Simulation summary

With r2SCAN, we obtain for rhombohedral AgAu4Zn2Al (space group R-3m, rhombohedral) a volume-normalised absorption cross-section of a small spherical particle in water over 400–700 nm of 14 μm²/μm³ and a volume-normalised absorption cross-section of a small spherical particle in water over 700–1350 nm of 2.6 μm²/μm³.